{"formula": "LiGaAlSbO6", "sg": "Pna21", "xc": "r2SCAN+rVV10", "total magnetic moment [μB per formula unit]": 0.00}
{"formula": "tetragonal CrTaC2", "sg": "P4/mmm", "xc": "r2SCAN", "remark": "another spin order may be lower", "magnetic moment [μB/formula unit]": 2.43}
{"formula": "orthorhombic Bi3In2Se7I", "sg": "Pnma", "xc": "r2SCAN+rVV10", "net magnetic moment [μB/formula unit]": 0.00}
{"formula": "Hf2ReZn", "sg": "Fm-3m", "xc": "r2SCAN", "total spin moment [μB/formula unit]": 0.00}
{"formula": "BaNd2CoO5", "sg": "Immm", "xc": "HSE06", "remark": "other calculations of this phase find no net moment", "magnetic moment [μB per formula unit]": 9.00}
{"formula": "orthorhombic Lu2NiPd", "sg": "Pmma", "xc": "PBEsol", "net moment [μB per formula unit]": 0.00}
{"formula": "monoclinic PtAg2", "sg": "C2/m", "xc": "r2SCAN+rVV10", "net moment per formula unit [μB]": 0.00}
{"formula": "monoclinic Sc3ZrIn", "sg": "C2/m", "xc": "r2SCAN", "magnetic moment [μB/formula unit]": 0.97}
{"formula": "ScSbS3", "sg": "P21/m", "xc": "HSE06+D3", "magnetic moment per formula unit [μB]": 0.00}
{"formula": "tetragonal Co4Pt5Ni", "sg": "P4/mmm", "xc": "PBEsol", "magnetic moment per formula unit [μB]": 10.04}
{"formula": "orthorhombic La2Mg17O20", "sg": "Cmcm", "xc": "r2SCAN+U", "total magnetic moment [μB/formula unit]": 0.00}
{"formula": "UCuBi2", "sg": "P4/nmm", "xc": "HSE06", "remark": "not the ground state", "net magnetic moment [μB/formula unit]": 2.42}